Calculated properties

Calculations on TaNb2Mo3 in Cmmm with PET-OMat-S (machine-learned potential) yield a shear modulus (VRH average) of 56.73 GPa, a Young's modulus E in the Hill approximation of 156.4 GPa, a highest Γ-point phonon frequency of the simulation cell of 246.6 cm^-1, a Poisson's ratio (Voigt–Reuss–Hill average) of 0.379, an isotropic aggregate VP of 5.209 km s⁻¹ and a polycrystalline shear wave velocity of 2.301 km s⁻¹.
Calculations on Al2Ga3BP6 in Pmm2 with GFN1-xTB (tight binding) yield a shear modulus (VRH average) of 41.86 GPa, a Young's modulus E in the Hill approximation of 106.8 GPa, a Poisson's ratio (Voigt–Reuss–Hill average) of 0.276, a calculated Vickers hardness (empirical relation) of 6.321 GPa, an isotropic aggregate VP of 6.568 km s⁻¹ and a polycrystalline shear wave velocity of 3.653 km s⁻¹.
Calculations on Sr2Au4InSi3 in P-4m2 with PET-OMat-S (machine-learned potential) yield a shear modulus (VRH average) of 25.14 GPa, a Young's modulus E in the Hill approximation of 67.97 GPa, an elastic stiffness c11 of 107.1 GPa, an elastic stiffness c12 of 43.04 GPa, an elastic stiffness c13 of 70.87 GPa and an elastic stiffness c33 of 119.9 GPa.
Calculations on RhCu5 in R32 with PET-OMat-S (machine-learned potential) yield a shear modulus (VRH average) of 50.85 GPa, a Young's modulus E in the Hill approximation of 137.6 GPa, an elastic stiffness c11 of 235.6 GPa, an elastic stiffness c12 of 136.2 GPa, an elastic stiffness c13 of 99.15 GPa and an elastic stiffness c33 of 265.4 GPa.
With vdW-DF-cx, we obtain for LiRhSe2 in P-3m1 (at 4 GPa) a shear modulus (VRH average) of 44.09 GPa, a Young's modulus E in the Hill approximation of 113.4 GPa, an elastic stiffness c11 of 168.0 GPa, an elastic stiffness c12 of 76.08 GPa and an elastic stiffness c13 of 63.17 GPa.
With PET-OMat-S+D3(BJ) (machine-learned potential), we obtain for Cs2K2Mg4SbAs3 in I4mm a shear modulus (VRH average) of 13.88 GPa, a Young's modulus E in the Hill approximation of 34.89 GPa, a highest Γ-point phonon frequency of the simulation cell of 311.3 cm^-1, a CsKMg2Sb2–CsKMg2As2 mixing energy (P4mm endmembers as reference) of 12.83 meV per atom, a Poisson's ratio (Voigt–Reuss–Hill average) of 0.257 and an isotropic aggregate VP of 3.402 km s⁻¹.